r²SCAN+rVV10 gives PbBi8Sb4As3 in R3m a density of 8.52 g/cc, an E_compound − E_competing phases of 42 meV atom⁻¹, an atomisation energy per atom of 2.73 eV per atom and a density of states at the Fermi level of 0.29 per eV per atom. r²SCAN+U+rVV10 predicts that FeO₃ in C2/m, No. 12 has a density of 3.20 g/cc. DFT-PBEsol predicts that ScAuSn₄ in R3m, No. 160 has a density of 6.96 g/cc, an E_compound − E_competing phases of 81 meV atom⁻¹ and a density of states at the Fermi level of 0.27 per eV per atom. a learned potential gives amorphous Si71Mg20Al9 oxide a density of 2.363 g/cc, a number density of atoms of 70.878 atoms/nm³ and an average cation coordination number of 4.143. DFT-r2SCAN gives Ti5N2 in C2/c a density of 4.83 g/cc, an E_compound − E_competing phases of 30 meV atom⁻¹, an atomisation energy per atom of 5.93 eV per atom and a density of states at the Fermi level of 0.52 per eV per atom. DFT-PBEsol gives Cr5Fe3 in Cmmm (remark: doubtful) a density of 8.124 g/cc, an average nearest-neighbor distance of 2.403 Å and an average distance from the Cr site to its 12 nearest neighbors of 2.543 Å. r²SCAN+rVV10 predicts that a-As–Se–S (8 at.% As, 86 at.% Se and 6 at.% S) (remark: a learned potential made the glass) has a density of 4.133 g/cc, an elastic modulus (E) of 12.448 GPa, an average atomic coordination of 2.083, a mean bond length of 2.358 Å and a per-atom formation energy of 0.076 eV per atom. r²SCAN+rVV10 predicts that amorphous silicon aluminum oxide (Al/(Si+Al) = 0.19) (remark: a learned potential made the glass) has a density of 2.30 g/cc. DFT-r2SCAN predicts that NaLiSc2S4 in P3m1 (1 + 1 superlattice) has a density of 2.661 g/cc, an average nearest-neighbor distance of 2.632 Å, a cell length a of 3.715 Å, a c lattice constant of 12.96 Å, an average distance from Na to its 6 nearest neighbors of 2.835 Å and an average distance from Li to its 6 nearest neighbors of 2.749 Å. rev-vdW-DF2 predicts that NbSeS in R3̄m, No. 166 has a density of 5.492 g/cc, an average nearest-neighbor distance of 2.543 Å, a cell length a of 3.397 Å, a c lattice constant of 74.04 Å and an average distance from the Nb site to its 6 nearest neighbors of 2.544 Å. DFT-r2SCAN gives Hf₂SiP₃ in P4̄m2, No. 115 a density of 8.07 g/cc. r²SCAN+rVV10 gives Cs₂PbMgTe₄ in I4̄2m, No. 121 a density of 5.35 g/cc and an atomisation energy per atom of 2.93 eV per atom. DFT-r2SCAN predicts that Sc₃Mn₁₈Sn₁₉ in C2/m, No. 12 has a density of 7.32 g/cc, an E_compound − E_competing phases of 32 meV atom⁻¹, an atomisation energy per atom of 3.42 eV per atom and a density of states at the Fermi level of 0.62 per eV per atom. DFT-r2SCAN predicts that BiMg2O4 in Fd-3m has a density of 6.19 g/cc, an E_compound − E_competing phases of 59 meV atom⁻¹ and an atomisation energy per atom of 4.55 eV per atom. r²SCAN+rVV10 predicts that TiMo₂Se₂S₄ in P3m1, No. 156 has a density of 4.89 g/cc. DFT-r2SCAN predicts that Rh₄Zn₃Ge in P4/mmm, No. 123 has a density of 10.61 g/cc, an E_compound − E_competing phases of 11 meV atom⁻¹, an atomisation energy per atom of 4.31 eV per atom and a density of states at the Fermi level of 0.28 per eV per atom. DFT-r2SCAN gives Zr₄NbC₄ in I4/m, No. 87 a density of 6.62 g/cc, an E_compound − E_competing phases of 64 meV atom⁻¹, an atomisation energy per atom of 7.48 eV per atom and a density of states at the Fermi level of 0.48 per eV per atom. DFT-r2SCAN gives Nb₄CoAg₂ in Cmmm, No. 65 a density of 9.265 g/cc, an average nearest-neighbor distance of 2.582 Å, a cell length a of 5.185 Å, a lattice constant b of 8.848 Å, a c lattice constant of 5.050 Å and an average distance from Co to its 12 nearest neighbors of 2.788 Å. r²SCAN+rVV10 gives a-ZnSnWOx (Zn:Sn:W = 53:34:13) (remark: a learned potential made the glass) a density of 6.293 g/cc, an elastic modulus (E) of 97.377 GPa, an average cation coordination number of 5.013, a mean bond length of 2.009 Å and a per-atom formation energy of -1.777 eV per atom.